Q: What does rev-vdW-DF2 give for PtWSe4 (space group P3m1)?
A: The volume of the conventional unit cell (6 atoms) is 129.8 Å³ and the volume per atom is 21.64 Å³.

Task: estimate the MACE-MPA-0 (machine-learned potential) result for NbC (space group P-6m2, #187).
Answer: volume of the conventional unit cell 23.51 Å³ and number of formula units Z 1